Within HSE06, a substitutional sulfur impurity at the carbon site paired with the carbon self-interstitial (S_C–C_i) in 4H-silicon carbide (remark: S_C–C_i(+2) is lower with its parts further apart) is found to have a total magnetic moment in charge state +2 of 0 μB.

Within HSE06, a substitutional silicon impurity at the hafnium site paired with a substitutional silicon impurity at the hafnium site (SiHf–SiHf) in monoclinic hafnium oxide (#14) (remark: some electrons of Si_Hf–Si_Hf(-4) may be the host's own; Si_Hf–Si_Hf(-4) may not be converged) is found to have a total magnetic moment in charge state -4 of 0 μB.

A vacancy of Te next to a vacancy of Te in ZnTe (F-43m) was studied in HSE06 (remark: v_Te–v_Te can rearrange into a lower defect), where its total magnetic moment in charge state +4 equals 0 μB, its total magnetic moment in charge state +2 equals 0 μB and its total magnetic moment in charge state 0 equals 0 μB.

A substitutional tellurium impurity at the arsenic site paired with a substitutional zinc impurity at the gallium site (TeAs–ZnGa) in ZB gallium arsenide was studied in HSE06, where its total magnetic moment in charge state 0 equals 0 μB.

Within HSE06, the gallium vacancy paired with hydrogen at an interstitial site (V_Ga–H_i) in monoclinic gallium oxide (remark: v_Ga–H_i(+2) can rearrange into a lower defect; the host may rearrange around v_Ga–H_i(+2); v_Ga–H_i can rearrange into a lower defect) is found to have a total magnetic moment in charge state +2 of 2 μB.

A substitutional fluorine impurity at the oxygen site paired with the hafnium vacancy (FO–VHf) in hafnium silicate (HfSiO4) (#141) was studied in HSE06, where its total magnetic moment in charge state -1 equals 0 μB and its total magnetic moment in charge state -3 equals 0 μB.

Si vacancy in Si2N2O (Cmc21) was studied in HSE06 (remark: v_Si can rearrange into a lower defect), where its total magnetic moment in charge state 0 equals 0 μB.

Within HSE06, a substitutional gallium impurity at the hafnium site paired with a substitutional yttrium impurity at the hafnium site (GaHf–YHf) in HZO (HfZrO4) (#7) (ordered alloy structure) (remark: the host may rearrange around Ga_Hf–Y_Hf(0)) is found to have a total magnetic moment in charge state 0 of 0 μB.

Within HSE06, a silicon-on-nitrogen antisite defect paired with hydrogen at an interstitial site (Si_N–H_i) in beta-silicon nitride is found to have a total magnetic moment in charge state +2 of 0 μB, a total magnetic moment in charge state 0 of 0 μB and a total magnetic moment in charge state -2 of 0 μB.

A substitutional calcium impurity at the gallium site (CaGa) in wurtzite gallium nitride was studied in HSE06, where its total magnetic moment in charge state +1 equals 2 μB, its total magnetic moment in charge state 0 equals 1 μB and its total magnetic moment in charge state -1 equals 0 μB.

Within HSE06, a substitutional silicon impurity at the aluminum site paired with the nitrogen self-interstitial (Si_Al–N_i) in wurtzite aluminum nitride (#186) is found to have a total magnetic moment in charge state +2 of 2 μB, a total magnetic moment in charge state +1 of 1 μB and a total magnetic moment in charge state 0 of 0 μB.

Within HSE06, a substitutional carbon impurity at the oxygen site (CO) in bixbyite indium oxide is found to have a total magnetic moment in charge state +2 of 0 μB.

Within HSE06, a substitutional indium impurity paired with a substitutional sulfur impurity (InSi–SSi) in diamond cubic silicon (#227) is found to have a total magnetic moment in charge state +1 of 0 μB and a total magnetic moment in charge state 0 of 1 μB.

Within HSE06, a substitutional fluorine impurity at the oxygen site paired with a substitutional phosphorus impurity at the silicon site (FO–PSi) in alpha-quartz silica (#154) is found to have a total magnetic moment in charge state 0 of 0 μB.